{"compound": "Cs3Au2Cl2Br3", "space_group": "I4/mmm", "method": "DFT (PBEsol)", "volume [Å³ per atom]": 35.3}